DFT results

[r2SCAN] orthorhombic MnAl₂GeN₄ (space group Pmn2₁): magnetic moment = 0.00 μB per formula unit
[r2SCAN] hexagonal NbMn₆Ge₆ (space group P6/mmm) (remark: the magnetic order is undecided): total spin moment = 0.00 μB/formula unit
[PBE] hexagonal CsY₂Ga₆ (space group P6/mmm): total spin moment = 0.00 μB/formula unit
[r2SCAN+rVV10] orthorhombic KNaGa₂Sb₈ (space group Pmn2₁): net magnetic moment = 0.00 μB/formula unit
[r2SCAN] orthorhombic Nb₃Mo₂Ru (space group Cmmm): magnetic moment = 0.00 μB/formula unit
[r2SCAN] hexagonal Sc₂SnP (space group P6₃/mmc): net magnetic moment = 0.00 μB per formula unit
[r2SCAN] trigonal AgPdCrF₆ (space group P3̄1c) (remark: another spin order may be lower): magnetic moment = 5.00 μB/formula unit
[r2SCAN] Rh5Al2Si (space group Pbam): total magnetic moment = 0.00 μB per formula unit
[HSE06] orthorhombic AlAsO₄ (space group Cmmm): net moment per formula unit = 0.00 μB
[PBEsol] orthorhombic Sr₂ZrRuO₆ (space group Pmm2) (remark: doubtful: the run may have ended in a false, metastable or unconverged electronic or spin state): net magnetic moment = 0.00 μB per formula unit
[PBEsol] tetragonal CrAl₈ (space group I4/mmm): magnetic moment = 2.33 μB per formula unit
[r2SCAN] monoclinic La₂(CN₂)₃ (space group C2/c): magnetic moment per formula unit = 0.00 μB
[r2SCAN] orthorhombic SrMgSi (space group Pnma): total spin moment per formula unit = 0.00 μB
[r2SCAN] cubic PdPbSb (space group P2₁3): net moment = 0.00 μB/formula unit
[r2SCAN] tetragonal Na₃W₂N₅ (space group I4₁): net magnetic moment = 0.00 μB/formula unit
[BLYP+SOC] monoclinic LiLa₂RuO₆ (space group C2/m) (remark: another spin order may be lower): total spin moment = 2.98 μB/formula unit